formula	space group	functional	result
LaRhTe	P6<sub>3</sub>mc, No. 186	r²SCAN	volume of the conventional unit cell 147.2 Å³; number of atoms in the cell 6
AlIn<sub>3</sub>N<sub>4</sub>	R3m, No. 160	HISS	volume of the conventional unit cell (hexagonal axes) 333.4 Å³; number of formula units Z 3
AlLaSi<sub>2</sub>	P-6m2, No. 187	r²SCAN	volume of the conventional unit cell 185.0 Å³; number of atoms in the cell 8
B<sub>6</sub>Hf<sub>3</sub>Nb<sub>2</sub>	Cmmm, No. 65	r²SCAN	volume of the conventional unit cell (22 atoms) 253.2 Å³
Li<sub>3</sub>PSSe<sub>3</sub>	Cm, No. 8	GGA-PBE	volume of the conventional unit cell 361.6 Å³; number of atoms in the cell 16
HfS<sub>8</sub>Sn<sub>3</sub>	P3m1, No. 156	rev-vdW-DF2	volume of the conventional unit cell 274.7 Å³; number of formula units Z 1
Ag<sub>6</sub>Ca<sub>3</sub>MgSc<sub>2</sub>	I4mm, No. 107	r2SCAN+D3(BJ)-ATM	volume of the conventional unit cell 520.7 Å³; number of formula units Z 2
Cu<sub>5</sub>In<sub>3</sub>O<sub>4</sub>	Cm, No. 8	SevenNet-0 (machine-learned potential)	volume of the conventional unit cell (24 atoms) 383.6 Å³
La<sub>2</sub>PTe	P4/mmm, No. 123	LDA	volume of the conventional unit cell (4 atoms) 117.5 Å³
cotunnite (lead(II) chloride)	Pnma, No. 62	r2SCAN+D4	volume of the conventional unit cell 315.6 Å³; number of formula units Z 4
Mg4NbS5	I4/m	GGA-PBEsol	volume of the conventional unit cell 338.7 Å³; number of formula units Z 2
Ag<sub>2</sub>GeMgSe<sub>4</sub>	I-42m, No. 121	GGA-PBEsol	volume of the conventional unit cell (Z = 2) 404.8 Å³